According to PET-OMAD-S (machine-learned potential), Na<sub>2</sub>PtS<sub>2</sub> in Immm has a cell volume V of 196.9 Å³ and a number of formula units Z of 2.
At the MS2 level, wurtzite gallium arsenide in P6<sub>3</sub>mc shows a conventional cell volume of 91.88 Å³ and a number of formula units Z of 2.
According to r2SCAN+rVV10, ordered Ba<sub>0.25</sub>Ca<sub>0.75</sub>S in P6<sub>3</sub>/mmc has a unit cell volume (16 atoms) of 398.6 Å³.
According to optB86b-vdW, Al<sub>7</sub>Ge<sub>13</sub>Si<sub>4</sub>Te<sub>8</sub> in P3m1 has a volume of the unit cell (32 atoms) of 852.2 Å³.